Compound & Space group & Theory & Remark & Result \\
\hline
Pd$_4$Sr$_3$Ge$_2$ & C2/m & DFT-r2SCAN & - & unit cell volume (Z = 2) 426.2 Å³ \\
Ga$_2$SeS & P3m1 & PBE+D3(BJ) & - & volume of the conventional unit cell 185.0 Å³; number of atoms in the cell 8 \\
W$_5$B$_{21}$ & P6$_3$/m & DFT-PBEsol & - & cell volume 438.4 Å³; number of atoms in the cell 52 \\
Mg$_2$SrF$_6$ & P$\bar{3}$1m & DFT-PBEsol & - & unit cell volume 123.0 Å³; number of formula units Z 1; volume per atom 13.66 Å³ \\
SnSi$_3$C$_4$ & P3m1 & GFN1-xTB (tight binding) & - & cell volume 93.97 Å³; number of formula units Z 1; volume per atom 11.75 Å³ \\
Nb3Mo2CrC4N2 & C2/m & DFT-HSE06 & not the ground state; doubtful & unit cell volume 248.6 Å³; number of atoms in the cell 24 \\
copper & - & DFT-PBEsol & - & volume of the unit cell 45.03 Å³; number of atoms in the cell 4 \\
CuGe$_6$Te$_7$ & R3 & r²SCAN+rVV10 & - & cell volume (hexagonal axes) 1128 Å³; number of atoms in the cell 42 \\
RbCdP & P4/nmm & HSEsol & - & unit cell volume 160.3 Å³; number of formula units Z 2; volume per atom 26.71 Å³ \\
Al$_2$BiLaO$_6$ & Imm2 & DFT-PBEsol & - & cell volume (20 atoms) 217.5 Å³; volume per atom 10.88 Å³ \\
Cu$_2$Y$_3$Ge$_3$ & Cmcm & DFT-r2SCAN & - & volume of the conventional unit cell (32 atoms) 626.2 Å³ \\
NiY$_2$Ge$_3$ & P6/mmm & DFT-r2SCAN & - & volume of the unit cell (Z = 2) 235.2 Å³ \\
CuGe$_2$P$_3$ & Cc & optPBE-vdW & - & unit cell volume (24 atoms) 481.3 Å³; volume per atom 20.05 Å³ \\
PbGa$_2$Y$_3$Ge & Cm & DFT-r2SCAN & - & unit cell volume (Z = 2) 334.0 Å³ \\
molybdenum mononitride & P6$_3$/mmc & r²SCAN+SOC & - & unit cell volume (Z = 4) 79.90 Å³ \\
Sn$_2$In$_2$Ca & P$\bar{3}$m1 & optB88-vdW & - & volume of the unit cell 150.6 Å³; number of atoms in the cell 5; volume per atom 30.11 Å³ \\